Be2SnSiAs4 (I-4) was studied in r2SCAN, where its unit-cell volume (16 atoms) equals 329.4 Å³.
Al$_{2}$NbRh$_{3}$ (P4/mmm) was studied in HSE06, where its unit-cell volume equals 83.09 Å³ and its number of formula units Z equals 1.